We ran r2SCAN+SOC on Ag2ZnSnS4 (I-42m) (remark: The undoped crystal's own electrons and holes change the coefficient by 10 μV/K or more up to 10¹⁸ per cm³ at 600 K and up to 10¹⁹ at 900 K, and the second set's often at heavier doping and lower temperature too. Those values, of which some even have their sign reversed, hang on the gap, and on giving electrons and holes the same relaxation time. r2SCAN usually makes a gap too narrow. HSE06 gives these bands a gap of 1.34 eV) and found that its σ_aa/τ at zero doping and T = 600 K is 0.0095 ×10¹⁸ per Ω m s, its σ_aa/τ at zero doping and T = 900 K is 0.15 ×10¹⁸ per Ω m s, its undoped electrical conductivity over relaxation time along the c axis at 600 K is 0.0070 ×10¹⁸ per Ω m s and its undoped electrical conductivity over relaxation time along the c axis at 900 K is 0.11 ×10¹⁸ per Ω m s.

When CuZnGaSe3 (Cm) is calculated with HSE06+SOC, the σ/τ (undoped, best-conducting axis, 600 K) is 7.1e-05 ×10¹⁸ per Ω m s, the σ/τ (undoped, best-conducting axis, 900 K) is 0.0057 ×10¹⁸ per Ω m s, the second-largest principal value of intrinsic σ/τ at 600 K is 4.8e-05 ×10¹⁸ per Ω m s, the second-largest principal value of intrinsic σ/τ at 900 K is 0.0038 ×10¹⁸ per Ω m s, the σ_3/τ (undoped, 600 K) is 3.8e-05 ×10¹⁸ per Ω m s and the σ_3/τ (undoped, 900 K) is 0.0030 ×10¹⁸ per Ω m s.